First-principles data

Ni2GeSe4 in Pnma, no. 62 by DFT (r2SCAN) → energy above hull 15 meV/atom, cohesive energy 3.66 eV/atom, density 5.90 g/cm³
Sc3Sb2 in Pnma by DFT (r2SCAN) → sizes of spin moments (with spin-orbit coupling, Sc) 0.19 μB, net spin moment (with spin-orbit coupling) 0.93 μB per formula unit
Sr3In(BO3)3 in R-3 by DFT (r2SCAN) → rms displacement at 298 K (O, c) 0.086 Å, rms displacement at 298 K (O, perpendicular to c) 0.097 Å
Ti2NSb in R3m, no. 160 by MACE-MPA-0 (machine-learned potential) (remark: without LO-TO splitting) → top optical phonon 488 cm⁻¹